Simulation summary

r2SCAN+U+rVV10 predicts that CrS2O8Cl in C2/m, No. 12 has a Js of 0.048 T and a spin polarization at the Fermi level of -28 %.
r2SCAN+U+rVV10 predicts that VTl3Cl7 in Cm, No. 8 has a Js of 0.038 T.